Calculated properties

formula, space group, system, method, remark, interaction energy of the pair (negative for attraction) [eV]
V4SO7, "Imm2, no. 44", near configuration, MACE-MPA-0 (machine-learned potential), -, 0.017
Y25Sb5Se18Cl2, "C2, no. 5", near configuration, GGA-PBEsol, doubtful: the reference from which the result counts may be unsound, -0.142